MgNi$_4$O$_8$ (R-3m, #166); r²SCAN+U; rms displacement of Mg along c at 298 K: 0.095 Å; √⟨u_⊥c²⟩ of Mg at 298 K: 0.059 Å; rms displacement of Ni along c at 298 K: 0.062 Å; √⟨u_⊥c²⟩ of Ni at 298 K: 0.055 Å; rms displacement of O along c at 298 K: 0.072 Å; √⟨u_⊥c²⟩ of O at 298 K: 0.065 Å
LiAu$_5$Al (P4/mmm, #123); PET-OMat-S (machine-learned potential); lowest ω$_{opt}$(Γ) (< 0 if imaginary): 53.44 cm-1